DFT results

Q: What does DFT-r2SCAN give for Ti2Ni-type Hf<sub>2</sub>Co?
A: The spectral reflectance R(λ) at 450 nm is 54 %, the spectral reflectance R(λ) at 550 nm is 54 %, the spectral reflectance R(λ) at 633 nm is 55 % and the spectral reflectance R(λ) at 650 nm is 54 %.

Task: estimate the r²SCAN+rVV10 result for rhombohedral KCd<sub>4</sub>As<sub>3</sub> (potassium cadmium arsenide) (R-3m, rhombohedral).
Answer: spectral reflectance R(λ) at 450 nm 40 %, spectral reflectance R(λ) at 550 nm 32 %, spectral reflectance R(λ) at 633 nm 35 % and spectral reflectance R(λ) at 650 nm 37 %

Q: What does DFT-r2SCAN give for tetragonal Mn<sub>7</sub>SnN<sub>2</sub> (manganese tin nitride) (P4/mmm, tetragonal)?
A: The spectral reflectance R(λ) at 450 nm is 43 %, the spectral reflectance R(λ) at 550 nm is 45 %, the spectral reflectance R(λ) at 633 nm is 49 % and the spectral reflectance R(λ) at 650 nm is 49 %.

Q: What does DFT-r2SCAN give for hexagonal intermetallic GdMgPd (P-62m, hexagonal)?
A: The spectral reflectance R(λ) at 450 nm is 44 %, the spectral reflectance R(λ) at 550 nm is 60 %, the spectral reflectance R(λ) at 633 nm is 64 % and the spectral reflectance R(λ) at 650 nm is 64 %.

Task: estimate the DFT-r2SCAN result for monoclinic Ca<sub>2</sub>PdAs<sub>2</sub> (calcium palladium arsenide) (C2/m, monoclinic).
Answer: spectral reflectance R(λ) at 450 nm 39 %, spectral reflectance R(λ) at 550 nm 42 %, spectral reflectance R(λ) at 633 nm 40 % and spectral reflectance R(λ) at 650 nm 40 %

Task: estimate the DFT-r2SCAN result for YPd2Ga2 (I4/mmm).
Answer: spectral reflectance R(λ) at 450 nm 34 %, spectral reflectance R(λ) at 550 nm 61 %, spectral reflectance R(λ) at 633 nm 69 % and spectral reflectance R(λ) at 650 nm 71 %

Q: What does DFT-r2SCAN give for rhombohedral C5 O3 Ti8 (R-3m, rhombohedral)?
A: The spectral reflectance R(λ) at 450 nm is 31 %, the spectral reflectance R(λ) at 550 nm is 37 %, the spectral reflectance R(λ) at 633 nm is 44 % and the spectral reflectance R(λ) at 650 nm is 45 %.

Task: estimate the DFT-r2SCAN result for tetragonal intermetallic Ti<sub>5</sub>WIr<sub>4</sub> (P4/mmm, tetragonal).
Answer: spectral reflectance R(λ) at 450 nm 49 %, spectral reflectance R(λ) at 550 nm 52 %, spectral reflectance R(λ) at 633 nm 53 % and spectral reflectance R(λ) at 650 nm 53 %

Task: estimate the DFT-r2SCAN result for pyrite-type copper diselenide.
Answer: spectral reflectance R(λ) at 450 nm 41 %, spectral reflectance R(λ) at 550 nm 34 %, spectral reflectance R(λ) at 633 nm 24 % and spectral reflectance R(λ) at 650 nm 22 %

Task: estimate the DFT-r2SCAN result for tetragonal intermetallic Ca<sub>5</sub>PtAu<sub>4</sub> (P4/mmm, tetragonal).
Answer: spectral reflectance R(λ) at 450 nm 50 %, spectral reflectance R(λ) at 550 nm 53 %, spectral reflectance R(λ) at 633 nm 57 % and spectral reflectance R(λ) at 650 nm 59 %

Task: estimate the DFT-r2SCAN result for monoclinic Ba<sub>3</sub>Au<sub>4</sub>Ge<sub>2</sub> (barium gold germanide) (C2/m, monoclinic).
Answer: spectral reflectance R(λ) at 450 nm 39 %, spectral reflectance R(λ) at 550 nm 56 %, spectral reflectance R(λ) at 633 nm 55 % and spectral reflectance R(λ) at 650 nm 54 %

Task: estimate the DFT-r2SCAN result for orthorhombic intermetallic Mg<sub>3</sub>Ag<sub>3</sub>In<sub>2</sub> (Pmmn, orthorhombic).
Answer: spectral reflectance R(λ) at 450 nm 79 %, spectral reflectance R(λ) at 550 nm 77 %, spectral reflectance R(λ) at 633 nm 74 % and spectral reflectance R(λ) at 650 nm 73 %

Task: estimate the r²SCAN+rVV10 result for monoclinic calcium monocarbide (CaC) (C2/m, monoclinic).
Answer: spectral reflectance R(λ) at 450 nm 13 %, spectral reflectance R(λ) at 550 nm 48 %, spectral reflectance R(λ) at 633 nm 58 % and spectral reflectance R(λ) at 650 nm 59 %

Task: estimate the DFT-r2SCAN result for monoclinic intermetallic Sr<sub>3</sub>Au<sub>4</sub>Ga<sub>2</sub> (C2/m, monoclinic).
Answer: spectral reflectance R(λ) at 450 nm 49 %, spectral reflectance R(λ) at 550 nm 52 %, spectral reflectance R(λ) at 633 nm 58 % and spectral reflectance R(λ) at 650 nm 59 %

Q: What does DFT-r2SCAN give for tetragonal intermetallic CrFe<sub>2</sub>Co (P4/mmm, tetragonal)?
A: The spectral reflectance R(λ) at 450 nm is 64 %, the spectral reflectance R(λ) at 550 nm is 65 %, the spectral reflectance R(λ) at 633 nm is 63 % and the spectral reflectance R(λ) at 650 nm is 63 %.

Task: estimate the DFT-r2SCAN result for W3CoB4 (Pmm2).
Answer: spectral reflectance R(λ) at 450 nm 50 %, spectral reflectance R(λ) at 550 nm 53 %, spectral reflectance R(λ) at 633 nm 55 % and spectral reflectance R(λ) at 650 nm 57 %

Task: estimate the DFT-r2SCAN result for tetragonal intermetallic Pd<sub>2</sub>Bi (I4/mmm, tetragonal).
Answer: spectral reflectance R(λ) at 450 nm 53 %, spectral reflectance R(λ) at 550 nm 51 %, spectral reflectance R(λ) at 633 nm 54 % and spectral reflectance R(λ) at 650 nm 55 %

Q: What does DFT-r2SCAN give for rhombohedral Ag<sub>3</sub>Ti<sub>3</sub>S<sub>8</sub> (silver titanium sulfide) (R-3m, rhombohedral)?
A: The spectral reflectance R(λ) at 450 nm is 28 %, the spectral reflectance R(λ) at 550 nm is 38 %, the spectral reflectance R(λ) at 633 nm is 35 % and the spectral reflectance R(λ) at 650 nm is 35 %.

Task: estimate the DFT-r2SCAN result for tetragonal intermetallic Mg<sub>4</sub>IrPt<sub>3</sub> (P4/mmm, tetragonal).
Answer: spectral reflectance R(λ) at 450 nm 61 %, spectral reflectance R(λ) at 550 nm 68 %, spectral reflectance R(λ) at 633 nm 70 % and spectral reflectance R(λ) at 650 nm 70 %

Task: estimate the DFT-r2SCAN result for cubic intermetallic HfZrRhPd (F-43m, cubic).
Answer: spectral reflectance R(λ) at 450 nm 25 %, spectral reflectance R(λ) at 550 nm 48 %, spectral reflectance R(λ) at 633 nm 66 % and spectral reflectance R(λ) at 650 nm 70 %

Task: estimate the DFT-r2SCAN result for orthorhombic intermetallic Pd<sub>5</sub>Au<sub>6</sub>Bi (Immm, orthorhombic).
Answer: spectral reflectance R(λ) at 450 nm 53 %, spectral reflectance R(λ) at 550 nm 60 %, spectral reflectance R(λ) at 633 nm 64 % and spectral reflectance R(λ) at 650 nm 65 %

Task: estimate the DFT-r2SCAN result for monoclinic intermetallic Pd<sub>3</sub>GaSn (P2<sub>1</sub>/m, monoclinic).
Answer: spectral reflectance R(λ) at 450 nm 48 %, spectral reflectance R(λ) at 550 nm 57 %, spectral reflectance R(λ) at 633 nm 60 % and spectral reflectance R(λ) at 650 nm 61 %

Task: estimate the DFT-r2SCAN result for tetragonal intermetallic Zr<sub>5</sub>Cu<sub>4</sub>Al (P4/mmm, tetragonal).
Answer: spectral reflectance R(λ) at 450 nm 48 %, spectral reflectance R(λ) at 550 nm 52 %, spectral reflectance R(λ) at 633 nm 55 % and spectral reflectance R(λ) at 650 nm 55 %

Task: estimate the DFT-r2SCAN result for hexagonal intermetallic Y<sub>3</sub>Al (P6<sub>3</sub>/mmc, hexagonal).
Answer: spectral reflectance R(λ) at 450 nm 47 %, spectral reflectance R(λ) at 550 nm 50 %, spectral reflectance R(λ) at 633 nm 52 % and spectral reflectance R(λ) at 650 nm 53 %

Task: estimate the DFT-r2SCAN result for rhombohedral intermetallic Rh<sub>2</sub>IrPt (R-3m, rhombohedral).
Answer: spectral reflectance R(λ) at 450 nm 76 %, spectral reflectance R(λ) at 550 nm 80 %, spectral reflectance R(λ) at 633 nm 80 % and spectral reflectance R(λ) at 650 nm 80 %

Q: What does DFT-r2SCAN give for tetragonal intermetallic HfPd<sub>7</sub> (I4/mmm, tetragonal)?
A: The spectral reflectance R(λ) at 450 nm is 58 %, the spectral reflectance R(λ) at 550 nm is 63 %, the spectral reflectance R(λ) at 633 nm is 61 % and the spectral reflectance R(λ) at 650 nm is 61 %.

Q: What does DFT-r2SCAN give for tetragonal intermetallic Sc<sub>4</sub>Pd<sub>15</sub>Bi (P4/mmm, tetragonal)?
A: The spectral reflectance R(λ) at 450 nm is 67 %, the spectral reflectance R(λ) at 550 nm is 57 %, the spectral reflectance R(λ) at 633 nm is 53 % and the spectral reflectance R(λ) at 650 nm is 52 %.

Task: estimate the DFT-r2SCAN result for NbPdPtAl (P4mm).
Answer: spectral reflectance R(λ) at 450 nm 43 %, spectral reflectance R(λ) at 550 nm 49 %, spectral reflectance R(λ) at 633 nm 56 % and spectral reflectance R(λ) at 650 nm 57 %

Task: estimate the DFT-r2SCAN result for tetragonal intermetallic MgRuAl (I4mm, tetragonal).
Answer: spectral reflectance R(λ) at 450 nm 47 %, spectral reflectance R(λ) at 550 nm 41 %, spectral reflectance R(λ) at 633 nm 42 % and spectral reflectance R(λ) at 650 nm 43 %

Task: estimate the DFT-r2SCAN result for tetragonal intermetallic CaPd<sub>5</sub>In<sub>2</sub> (I4/mmm, tetragonal).
Answer: spectral reflectance R(λ) at 450 nm 48 %, spectral reflectance R(λ) at 550 nm 54 %, spectral reflectance R(λ) at 633 nm 60 % and spectral reflectance R(λ) at 650 nm 61 %

Task: estimate the DFT-r2SCAN result for orthorhombic intermetallic Hf<sub>2</sub>Zn<sub>3</sub>In<sub>3</sub> (Pmmm, orthorhombic).
Answer: spectral reflectance R(λ) at 450 nm 58 %, spectral reflectance R(λ) at 550 nm 56 %, spectral reflectance R(λ) at 633 nm 55 % and spectral reflectance R(λ) at 650 nm 55 %

Q: What does DFT-r2SCAN give for orthorhombic intermetallic Ca<sub>5</sub>ScAg<sub>6</sub> (Cmmm, orthorhombic)?
A: The spectral reflectance R(λ) at 450 nm is 54 %, the spectral reflectance R(λ) at 550 nm is 62 %, the spectral reflectance R(λ) at 633 nm is 65 % and the spectral reflectance R(λ) at 650 nm is 63 %.